{"compound": "Y2Zn3", "space_group": "Immm", "method": "r2SCAN", "magnetic moment per atom [μB per atom]": 0.00}
{"compound": "CoInSc", "space_group": "Pnma", "method": "r2SCAN", "magnetic moment per atom [μB per atom]": 0.00}
{"compound": "Cr3IrPt2Zr6", "space_group": "Cmmm", "method": "vdW-DF2", "magnetic moment per atom [μB per atom]": 0.16}
{"compound": "GaO8V3", "space_group": "Cm", "method": "r2SCAN+U", "remark": "the magnetic order is undecided", "magnetic moment per atom [μB per atom]": 0.17}
{"compound": "GeN2OSi", "space_group": "Cm", "method": "r2SCAN", "magnetic moment per atom [μB per atom]": 0.00}
{"compound": "GdS3Sc", "space_group": "Pnma", "method": "rev-vdW-DF2", "remark": "in its own antiferromagnetic order", "magnetic moment per atom [μB per atom]": 0.00}
{"compound": "As2FeO6", "space_group": "P-31m", "method": "r2SCAN", "magnetic moment per atom [μB per atom]": 0.00}
{"compound": "BCrNa3O7P", "space_group": "P2_1/m", "method": "r2SCAN+U", "magnetic moment per atom [μB per atom]": 0.00}